First-principles data

MoZrGe (Pnma)
functional: DFT-r2SCAN
relative increase in electrical resistivity with temperature at 300 K: 0.37 % per K
specific electrical resistance at 77 K: 5.2 μΩ cm
resistivity of a 8 nm nanowire along the most favorable of the three axes at 300 K: 56 μΩ cm
current-weighted carrier mean free path ℓ (300 K): 6.2 nm
τ_Drude (300 K): 14 fs
Wiedemann–Franz electronic thermal conductivity at 300 K: 18 W/(m K)

Hf3Cu4Si2 (P-62m)
functional: DFT-r2SCAN
relative increase in electrical resistivity with temperature at 300 K: 0.37 % per K
specific electrical resistance at 77 K: 8.3 μΩ cm
resistivity of a 8 nm nanowire along the most favorable of the three axes at 300 K: 69 μΩ cm
current-weighted carrier mean free path ℓ (300 K): 5.6 nm
τ_Drude (300 K): 15 fs
Wiedemann–Franz electronic thermal conductivity at 300 K: 14 W/(m K)

Hf2V3Ir (R-3m)
functional: DFT-r2SCAN
relative increase in electrical resistivity with temperature at 300 K: 0.39 % per K
specific electrical resistance at 77 K: 2.0 μΩ cm
resistivity of a 8 nm nanowire along the most favorable of the three axes at 300 K: 34 μΩ cm
current-weighted carrier mean free path ℓ (300 K): 14 nm
τ_Drude (300 K): 27 fs
Wiedemann–Franz electronic thermal conductivity at 300 K: 40 W/(m K)

WV4Ta (F-43m)
functional: PBEsol + spin-orbit coupling
relative increase in electrical resistivity with temperature at 300 K: 0.41 % per K
specific electrical resistance at 77 K: 1.1 μΩ cm
resistivity of a 8 nm nanowire along the most favorable of the three axes at 300 K: 42 μΩ cm
current-weighted carrier mean free path ℓ (300 K): 17 nm
τ_Drude (300 K): 30 fs
Wiedemann–Franz electronic thermal conductivity at 300 K: 55 W/(m K)

Pd2BaAs2 (P4/mmm)
functional: DFT-r2SCAN
relative increase in electrical resistivity with temperature at 300 K: 0.35 % per K
specific electrical resistance at 77 K: 5.6 μΩ cm
resistivity of a 8 nm nanowire along the most favorable of the three axes at 300 K: 37 μΩ cm
current-weighted carrier mean free path ℓ (300 K): 8.9 nm
τ_Drude (300 K): 9.9 fs
Wiedemann–Franz electronic thermal conductivity at 300 K: 27 W/(m K)

beta-tungsten diphosphide
functional: DFT-r2SCAN
relative increase in electrical resistivity with temperature at 300 K: 0.42 % per K
specific electrical resistance at 77 K: 3.0 μΩ cm
resistivity of a 8 nm nanowire along the most favorable of the three axes at 300 K: 60 μΩ cm
current-weighted carrier mean free path ℓ (300 K): 17 nm
τ_Drude (300 K): 26 fs
Wiedemann–Franz electronic thermal conductivity at 300 K: 22 W/(m K)

RhPtSb2 (P-3m1)
functional: PBEsol + spin-orbit coupling
relative increase in electrical resistivity with temperature at 300 K: 0.34 % per K
specific electrical resistance at 77 K: 4.6 μΩ cm
resistivity of a 8 nm nanowire along the most favorable of the three axes at 300 K: 32 μΩ cm
current-weighted carrier mean free path ℓ (300 K): 5.4 nm
τ_Drude (300 K): 6.4 fs
Wiedemann–Franz electronic thermal conductivity at 300 K: 33 W/(m K)

AlPd2Y (P63/mmc)
functional: DFT-r2SCAN
relative increase in electrical resistivity with temperature at 300 K: 0.36 % per K
specific electrical resistance at 77 K: 2.7 μΩ cm
resistivity of a 8 nm nanowire along the most favorable of the three axes at 300 K: 24 μΩ cm
current-weighted carrier mean free path ℓ (300 K): 7.7 nm
τ_Drude (300 K): 11 fs
Wiedemann–Franz electronic thermal conductivity at 300 K: 44 W/(m K)

SrRh6SiAs3 (P-6m2)
functional: DFT-r2SCAN
relative increase in electrical resistivity with temperature at 300 K: 0.37 % per K
specific electrical resistance at 77 K: 4.9 μΩ cm
resistivity of a 8 nm nanowire along the most favorable of the three axes at 300 K: 50 μΩ cm
current-weighted carrier mean free path ℓ (300 K): 5.6 nm
τ_Drude (300 K): 13 fs
Wiedemann–Franz electronic thermal conductivity at 300 K: 22 W/(m K)

GaZn3Ca2 (Cm)
functional: DFT-r2SCAN
relative increase in electrical resistivity with temperature at 300 K: 0.35 % per K
specific electrical resistance at 77 K: 4.3 μΩ cm
resistivity of a 8 nm nanowire along the most favorable of the three axes at 300 K: 34 μΩ cm
current-weighted carrier mean free path ℓ (300 K): 9.2 nm
τ_Drude (300 K): 12 fs
Wiedemann–Franz electronic thermal conductivity at 300 K: 31 W/(m K)

GaPt2Ca2 (C2/c)
functional: PBEsol + spin-orbit coupling
relative increase in electrical resistivity with temperature at 300 K: 0.35 % per K
specific electrical resistance at 77 K: 9.4 μΩ cm
resistivity of a 8 nm nanowire along the most favorable of the three axes at 300 K: 72 μΩ cm
current-weighted carrier mean free path ℓ (300 K): 11 nm
τ_Drude (300 K): 21 fs
Wiedemann–Franz electronic thermal conductivity at 300 K: 14 W/(m K)